First-principles data

r2SCAN+rVV10 gives Ga3Al2O6(AsO4) (R-3) a shear modulus of 79 GPa and a Young's modulus of 201 GPa.
r2SCAN with HSE06 band edges gives interstitial Ag in AgI3O8 (Pnc2) a transition level above valence band (+1/-1) of 2.06 eV and a transition level below conduction band (+1/-1) of 1.67 eV.
r²SCAN gives Rh2InSn (I4/mmm) a nearest neighbours (Rh–In) of 2.80 Å and a nearest neighbours (Rh–Sn) of 2.80 Å.
G0W0 with spin-orbit coupling gives ThTa2O7 (C2/m) a calculated band gap of 4.57 eV.
PBEsol gives RbTlBa2Br6 (R3) a shear modulus (Hill average) of 3.88 GPa, a Young's modulus (Hill average) of 10.74 GPa, an elastic constant C11 of 24.65 GPa, an elastic constant C12 of 17.18 GPa and an elastic constant C13 of 12.94 GPa.
r²SCAN gives HfTi2SiC4 (P3m1) (+1.6% biaxial strain in the (0001) plane, other dimensions held) a lowest optical phonon at the zone centre (negative if imaginary) of 81.81 cm⁻¹.
r²SCAN predicts that Sr2GdRuO6 (I4/m) has a density of 6.31 g/cm³.
r²SCAN predicts that 119Sn Mössbauer spectroscopy of Sc3Ni8Sn (R3m) has an isomer shift against CaSnO3 or SnO2 (Sn) of 1.60 mm/s, a quadrupole splitting (Sn) of -0.12 mm/s, a field gradient Vzz (Sn) of 1.42 ×10²¹ V/m² and a field gradient's asymmetry (Sn) of 0.00.
SevenNet-0 (machine-learned potential) predicts that MnRu2PtNi4 (P4/mmm) (on the lattice of MnCo2PtNi4) has an elastic constant C44 of 106.7 GPa, a Poisson's ratio (Hill average) of 0.376, a longitudinal speed of sound in a polycrystal of 6.008 km/s, a transverse speed of sound in a polycrystal of 2.679 km/s and an elastic Debye temperature of 395.5 K.
r²SCAN gives Ba3Sc2O5Te (P4/mmm) (at 300 K) a median free path (heat carriers) of 17 nm, a median speed (heat carriers) of 2.5 km/s and a median lifetime (heat carriers) of 9.1 ps.
r2SCAN-L gives CsNaCdSe2 (I-4m2) an electron effective mass of 0.23 m_e.
r2SCAN+rVV10 with HSE06 band edges predicts that Si_Al in Sr3AlSb3 (Cmce) (in the growth that favours it most) has a formation energy with Fermi level at valence band top (charge +1) of 0.07 eV, a formation energy with Fermi level at valence band top (charge 0) of 0.90 eV and a formation energy with Fermi level at valence band top (charge -1) of 1.94 eV.
r²SCAN gives Sc2MgGa2 (P4/mbm) a superconducting gap of 0.058 meV, a London penetration depth of 67 nm, a coherence length of 980 nm, a Sommerfeld coefficient with phonon enhancement of 10 mJ/(K² mol of formula units), a states of both spins at Fermi level of 0.63 per eV per atom and a plasma energy of 3.5 eV.
r2SCAN+rVV10 gives C14H12CuN4O4 (P21/c) a nearest neighbours (C–H) of 1.08 Å, a nearest neighbours (C–O) of 1.24 Å, a nearest neighbours (C–N) of 1.32 Å, a nearest neighbours (C–C) of 1.36 Å and a nearest neighbours (Cu–O) of 1.96 Å.
r2SCAN+SOC gives CoAsS (Pmn21) (remark: The undoped crystal's own electrons and holes change the coefficient by 10 μV/K or more up to 10¹⁹ per cm³ at 300 K, up to 10²⁰ at 600 K and up to 10²⁰ at 900 K, and the second set's often at heavier doping and lower temperature too. Those values hang on the gap, and on giving electrons and holes the same relaxation time. r2SCAN usually makes a gap too narrow. HSE06 gives these bands a gap of 0.78 eV) a undoped conductivity over relaxation time (a, 300 K) of 0.56 ×10¹⁸ per Ω m s, a undoped conductivity over relaxation time (a, 600 K) of 3.2 ×10¹⁸ per Ω m s, a undoped conductivity over relaxation time (a, 900 K) of 7.4 ×10¹⁸ per Ω m s, a undoped conductivity over relaxation time (b, 300 K) of 0.46 ×10¹⁸ per Ω m s, a undoped conductivity over relaxation time (b, 600 K) of 2.4 ×10¹⁸ per Ω m s and a undoped conductivity over relaxation time (b, 900 K) of 5.2 ×10¹⁸ per Ω m s.
r²SCAN gives TiRh6Ga (P4/mmm) a unscreened plasma energy of free electrons of 4.49 eV, a least unscreened plasma energy over polarisations of 4.41 eV, a lowest plasmon of 10.78 eV, a plasmonic quality −ε1/ε2 at 633 nm of 0.17, a sunlight absorbed by an opaque piece of 31 % and a daylight through a 10 nm film of 11 %.
r2SCAN+U predicts that SrIn2CrF8 (P-1) has an electrons per atom (filled shells, In 5s) of 0.8, a band centre from the valence band top (filled shells, In 5s) of -4.45 eV, an electrons per atom (filled shells, In 5p) of 0.8, a band centre from the valence band top (filled shells, In 5p) of -3.94 eV, an electrons per atom (filled shells, Cr 3d) of 4.3 and a band centre from the valence band top (filled shells, Cr 3d) of -1.20 eV.
r2SCAN+rVV10 predicts that monolayer HfS2 on 1T-TaS2 has a unrelaxed work of separation of 0.259 J/m², a spacing of 3.253 Å, a work function of the contact of 5.200 eV and a change of vacuum level on adding the sheet of 0.079 eV.
r2SCAN with HSE06 band edges gives P vacancy in Ba3Si4P6 (P21/m) (site 4f at 0.29 0.0 0.18, in the growth that favours it most) a formation energy with Fermi level at valence band top (charge +3) of 0.67 eV, a formation energy with Fermi level at valence band top (charge +2) of 0.74 eV, a formation energy with Fermi level at valence band top (charge +1) of 0.63 eV and a formation energy with Fermi level at valence band top (charge 0) of 1.71 eV.
r²SCAN gives Mg3In4 (I4/mmm) a states at the Fermi level of 0.40 per eV per atom.
r²SCAN predicts that BaMg2Al2N4 (Cm) (at 600 K) has a frequency below which heat is carried in 100 nm grains (50%) of 165 cm-1 and a frequency below which heat is carried in 100 nm grains (90%) of 401 cm-1.
r2SCAN+SOC gives perovskite LiNiH3 (remark: The undoped crystal's own electrons and holes change the coefficient by 10 μV/K or more up to 10²¹ per cm³ at 300 K, up to 10²¹ at 600 K and up to 10²¹ at 900 K, and the second set's often at heavier doping and lower temperature too. Those values, of which some even have their sign reversed, hang on the overlap, and on giving electrons and holes the same relaxation time. r2SCAN can close a real gap. HSE06 gives these bands no gap) a undoped conductivity over relaxation time (300 K) of 800 ×10¹⁸ per Ω m s, a undoped conductivity over relaxation time (600 K) of 800 ×10¹⁸ per Ω m s and a undoped conductivity over relaxation time (900 K) of 800 ×10¹⁸ per Ω m s.
r²SCAN predicts that Cd_Zn in Mg3AuZn2 (P4/mmm) (1 in 8) has a lattice constant a of 3.304 Å, a lattice constant c of 9.681 Å, a mean distance from the doped site to its 14 nearest neighbours of 3.070 Å and a change in volume per atom of 1.705 %.
r2SCAN shifted to the HSE06 gap predicts that K2Ca4USi4O16 (P-1) has an onset of direct absorption at 1 per μm of 4.79 eV, a calculated onset above band gap of 0.77 eV, an onset of direct absorption at 10 per μm of 5.70 eV, a direct absorption at 589 nm of 0.00 per μm and an efficiency of an ideal solar cell 0.5 μm thick by direct absorption of 0.0 %.